DFT results

1. monoclinic EuI3O9 (space group No. 14): revPBE0 total spin moment 6.00 μB/formula unit
2. tetragonal AsMnPdPt4 (space group No. 123): DFT-r2SCAN total spin moment 4.65 μB/formula unit
3. tetragonal AsBaMn2Sb (space group No. 107): optB86b-vdW+SOC (remark: not the ground state) total spin moment 4.01 μB/formula unit
4. orthorhombic CCoPr2 (space group No. 63): DFT-r2SCAN (remark: 4f moments left out; the magnetic order is undecided) total spin moment 0.89 μB/formula unit
5. PtO2N2Cl6 (space group P21/c): r2SCAN+rVV10 total spin moment 0.00 μB/formula unit
6. BeAlH5 (space group P21): DFT-HSE06 total spin moment 0.00 μB/formula unit
7. C15 cerium dialuminide: revPBE total spin moment 0.95 μB/formula unit
8. La2ScRu (space group Pnma): DFT-PBEsol total spin moment 0.00 μB/formula unit
9. monoclinic Au3Ca2Co (space group No. 12): DFT-HSE06 total spin moment 0.00 μB/formula unit
10. MnRhCoGe (space group F-43m): r2SCAN-L total spin moment 5.01 μB/formula unit
11. U3ReO12 (space group Im-3m): PBEsol+U (remark: another spin order may be lower) total spin moment 1.01 μB/formula unit
12. orthorhombic Au5Si3 (space group No. 30): DFT-r2SCAN total spin moment 0.00 μB/formula unit